Simulation summary

Formula  Symmetry  Case  Theory  Remark  Result
Ba3Cu2O4F2  I4/mmm  -  r²SCAN  -  one-dimensional r.m.s. amplitude of vibration of barium atoms at 0 K 0.036 Å; one-dimensional r.m.s. amplitude of vibration of copper atoms at 0 K 0.039 Å; one-dimensional r.m.s. amplitude of vibration of oxygen atoms at 0 K 0.060 Å; one-dimensional r.m.s. amplitude of vibration of fluorine atoms at 0 K 0.075 Å
Pd₅IrTe₁₂  C2/m, no. 12  -  r²SCAN+rVV10  -  plasma frequency 2.81 eV; rms electron group velocity at E_F 4.35 ×10⁵ m/s; λ × ρ_0 31.4 ×10⁻¹⁶ Ω m²; minimum plasma energy ħω_p 2.48 eV; largest intraband plasma frequency 3.09 eV; ρ × λ (best axis) 28.0 ×10⁻¹⁶ Ω m²
C₇H₂Ag₂O₆  C2/c, no. 15  holes  r²SCAN + SOC  -  Seebeck coefficient at 300 K and a carrier concentration of 1e+18 cm⁻³ 611 μV K⁻¹; Seebeck coefficient at 300 K and a carrier concentration of 1e+19 cm⁻³ 413 μV K⁻¹; Seebeck coefficient at 300 K and a carrier concentration of 1e+20 cm⁻³ 222 μV K⁻¹; Seebeck coefficient at 300 K and a carrier concentration of 1e+21 cm⁻³ 80 μV K⁻¹
Mn₃Ni₉Ga₄  P4/mmm, no. 123  -  r²SCAN  metallic, and in good metals electrons carry most of the heat  bulk/shear modulus ratio 2.52; longitudinal speed of sound 5.58 km/s; shear wave velocity 2.84 km/s; Debye velocity 3.19 km/s; T_Debye 417 K; minimal lattice thermal conductivity (k_min) 1.2 W m⁻¹ K⁻¹